{"formula": "triclinic Cu3O4", "sg": "P-1", "xc": "r²SCAN", "ρ_calc [g cm⁻³]": 5.28, "formation energy with respect to competing phases [meV per atom]": 69, "cohesive energy of the solid [eV/atom]": 3.89, "N(EF) [per eV per atom]": 0.21}
{"formula": "triclinic BaSi7P10", "sg": "P1", "xc": "GW (G₀W₀@r2SCAN)", "calculated smallest direct gap [eV]": 1.62, "Z_VBM": 0.75, "CBM quasiparticle weight Z": 0.79, "calculated electronic band gap Eg with SOC included [eV]": 1.51, "calculated SOC-corrected minimum direct gap [eV]": 1.62}
{"formula": "Ti3TaN", "sg": "Pm-3m", "xc": "r²SCAN", "remark": "metallic, and in good metals electrons carry most of the heat", "PBEsol Wiedemann-Franz electronic thermal conductivity κel at 300 K [W m-1 K-1]": 42, "ratio of bulk to shear moduli (K/G)": 1.95, "longitudinal sound velocity [km s⁻¹]": 6.37, "shear sound velocity [km s⁻¹]": 3.52, "average sound velocity [km s⁻¹]": 3.92, "Debye temperature [K]": 479, "κL,min [W m-1 K-1]": 1.3}
{"formula": "V2MnCoIr2Ga2", "sg": "P-4m2", "xc": "r²SCAN", "density of states at the Fermi level [per eV per atom]": 0.50}
{"formula": "amorphous Zr76Si24 oxynitride with 32% N", "xc": "r2SCAN+rVV10", "remark": "a learned potential made the glass", "density d [g cm⁻³]": 4.99}
{"formula": "BaGa2Si2", "sg": "Cmcm", "xc": "r²SCAN", "number of 3p electrons per silicon atom in filled states": 3.0, "Si 3p-band center vs. EF (occupied states) [eV]": -3.50}
{"formula": "DyTiGe", "sg": "P4/nmm", "xc": "r²SCAN", "remark": "metallic, and in good metals electrons carry most of the heat", "ratio of bulk to shear moduli (K/G)": 1.56, "longitudinal sound velocity [km s⁻¹]": 4.80, "shear sound velocity [km s⁻¹]": 2.82, "average sound velocity [km s⁻¹]": 3.13, "Debye temperature [K]": 338, "κL,min [W m-1 K-1]": 0.77}
{"formula": "Lu4Ni3Si3I", "sg": "Pmm2", "xc": "r²SCAN", "magnetic moment per atom [μB/atom]": 0.00}
{"formula": "trigonal Cd6S2SeTe3", "sg": "P3m1", "xc": "Stillinger-Weber (force field)", "softest optical mode frequency at q = 0 (negative if unstable) [cm^-1]": 30.16}
{"formula": "AgAl3As2Se2", "sg": "P-4m2", "case": "(001) surface, ending in half a plane of Ag over Se, from the bulk band edges", "xc": "HSE", "E_vac − E_VBM [eV]": 5.33}
{"formula": "monoclinic Cu2Al2Te3Se", "sg": "C2", "case": "selenium monovacancy", "xc": "DD-RSH-CAM", "ε(2+/0) − Ev [eV]": 0.32, "Ec − ε(2+/0) [eV]": 2.16, "ε(0/-) − Ev [eV]": 1.39, "Ec − ε(0/-) [eV]": 1.10, "ε(-/2-) − Ev [eV]": 1.79, "Ec − ε(-/2-) [eV]": 0.70}
{"formula": "hexagonal NdPdSb", "sg": "P6_3/mmc", "xc": "r²SCAN", "⟨q_Bader⟩(Nd) [e]": 1.64, "⟨q_Bader⟩(Pd) [e]": -0.86, "⟨q_Bader⟩(Sb) [e]": -0.78}
{"formula": "Pb2Ni(PO4)2", "sg": "P21/c", "xc": "r2SCAN+U", "me* [m_0]": 6.90}
{"formula": "orthorhombic Bi2O3", "sg": "Pbcn", "experiment": "Bi2O3 (α): band gap 2.85 eV (indirect); Bi2O3 (β, tetragonal, P-421c): band gap 2.58 eV", "xc": "HSE", "calculated smallest direct gap [eV]": 3.80, "calculated electronic band gap Eg with SOC included [eV]": 3.00, "calculated SOC-corrected minimum direct gap [eV]": 3.43}
{"formula": "Mo(110) coating on KBr(001)", "xc": "r2SCAN+rVV10", "remark": "this method failed a lab check: a work of adhesion's change between two substrates", "interfacial work of separation [J/m²]": 0.47, "adhesion energy Wad (capped at twice the metal's surface energy) [J/m²]": 0.47, "Young's contact angle [deg]": 149}
{"formula": "tetragonal Sr2ScRh4As3", "sg": "P-4m2", "xc": "r²SCAN", "free-carrier plasma energy without interband screening [eV]": 2.71, "lowest unscreened intraband plasma energy over electric-field directions [eV]": 2.64, "energy of the lowest plasmon mode [eV]": 14.77, "fraction of incident sunlight absorbed by an opaque specimen [%]": 51, "visible transmittance T_vis at a film thickness of 10 nm [%]": 34, "spectral extent of optical hyperbolicity [eV]": 0.00}